SiC (P3m1) (T = 300 K) was studied in r²SCAN, where its third-order anharmonic force in classically sampled thermal configurations as a percent of the harmonic force equals 10, its 100 × τ_4ph⁻¹/τ_total⁻¹ for heat-carrying modes equals 1 and its coherence contribution to lattice thermal conductivity in percent equals 0.00.